First-principles data

[r2SCAN] Mn2HfTe4 [C2/m]: Neel temperature = 148 K, mean field temperature = 262 K, Curie Weiss temperature = -380 K, magnon bandwidth = 28 meV, fastest magnon speed = 15 km/s
[r2SCAN] PdBe4Al [F-43m, no. 216]: magnetic moment = 0.00 μB per atom
[r2SCAN+U] CuCoPdO4 [Imma, no. 74]: mean on site force constant (Cu) = 89 N/m, mean on site force constant (Co) = 457 N/m, mean on site force constant (Pd) = 555 N/m, mean on site force constant (O) = 241 N/m
[HSE06] BeB2H6 [Ibam]: computed band gap = 6.51 eV
[r2SCAN and r2SCAN+rVV10] elemental sulfur (S) [P3_221, no. 154]: electronic permittivity = 5.49, ionic permittivity = 0.06, refractive index = 2.34, birefringence = 0.895, reflectance below the gap = 0.161, electronic polarisability = 3.41 Å³ per formula unit; vs observed: S (Fddd): refractive index = 2.038 (native sulphur); S (sulphur, Fddd): size of the birefringence = 0.287 (at 589 nm, gamma minus alpha)
[r2SCAN+rVV10] NaScTe2 [R-3m, no. 166] (remark: doubtful: it includes the strain energy of another functional's geometry): formation energy = -1.42 eV per atom
[r2SCAN+rVV10] RuVO2F6 [C2, no. 5]: volume = 11.5 Å³ per atom
[r2SCAN+U] LaCoF5 [C2/c, no. 15]: computed least direct gap = 3.99 eV